With PBEsol, we obtain for Pb1 Te3 Tl4 (I4/mcm) a cell volume V of 992.5 Å³, a number of atoms in the cell of 32 and a volume per atom of 31.02 Å³.
Calculations on Ca1 F1 Ni1 P1 (P4/nmm) with r2SCAN yield a cell volume (Z = 2) of 118.2 Å³.
Calculations on In3AlGaSb5 (Cm) with HSE06 yield a unit-cell volume of 651.1 Å³ and a number of atoms in the cell of 20.
With PBE, we obtain for Al4 Li3 Na1 O8 (C2) a unit cell volume of 363.2 Å³, a number of formula units Z of 2 and a volume per atom of 11.35 Å³.